DFT results

[r2SCAN+rVV10] potassium lutetium fluoride KLu2F7 [Cmmm, orthorhombic]: volume of the conventional unit cell (20 atoms) = 316.4 Å³
[DFT (PBEsol)] Ba4SbBiO [I4mm]: volume of the conventional unit cell = 501.3 Å³, number of atoms in the cell = 14, volume per atom = 35.81 Å³
[r2SCAN meta-GGA] CdSnSbAs [Cc]: volume of the conventional unit cell = 504.5 Å³, number of formula units Z = 4
[vdW-DF3-opt2] MoOICl3 [P1]: volume of the conventional unit cell (Z = 1) = 148.1 Å³
[DFT (PBEsol)] Rb2AgVSe4 [Fddd]: volume of the conventional unit cell = 1908 Å³, number of formula units Z = 8
[SCAN] aluminum gallium arsenide Al3GaAs4 [Pm-3m, cubic]: volume of the conventional unit cell = 146.6 Å³, number of formula units Z = 1
[DFT (PBEsol)] antiperovskite Sc3InC [Pm-3m]: volume of the conventional unit cell = 91.47 Å³, number of formula units Z = 1
[PET-OMat-S (machine-learned potential)] AgAl4 [I4/mmm]: volume of the conventional unit cell = 166.6 Å³, number of atoms in the cell = 10, volume per atom = 16.66 Å³
[SevenNet-0+D3(BJ) (machine-learned potential)] potassium strontium tin telluride K2SrSnTe4 [I-42m, tetragonal]: volume of the conventional unit cell = 542.8 Å³, number of atoms in the cell = 16
[r2SCAN meta-GGA] titanium nickel germanide TiNiGe [Pnma, orthorhombic]: volume of the conventional unit cell = 164.5 Å³, number of atoms in the cell = 12
[HISS] In5PSb4 [R3m]: volume of the conventional unit cell (hexagonal axes, 30 atoms) = 973.2 Å³
[r2SCAN meta-GGA] vanadium molybdenum phosphide VMoP2 [P6_3/mmc, hexagonal]: volume of the conventional unit cell = 110.7 Å³, number of formula units Z = 2
[r2SCAN+rVV10] SbO(PO4) [P4/n]: volume of the conventional unit cell = 152.2 Å³, number of formula units Z = 2, volume per atom = 10.87 Å³
[r2SCAN meta-GGA] ordered Mg0.75Zn0.25O [Cm, monoclinic]: volume of the conventional unit cell = 188.8 Å³, number of atoms in the cell = 16, volume per atom = 11.80 Å³
[PET-OMat-S (machine-learned potential)] HfNb2Ru3 intermetallic [P4/mmm, tetragonal]: volume of the conventional unit cell = 98.20 Å³, number of formula units Z = 1
[MACE-MPA-0 (machine-learned potential)] Ta4Nb3 intermetallic [P6/mmm, hexagonal]: volume of the conventional unit cell (Z = 1) = 131.7 Å³, volume per atom = 18.82 Å³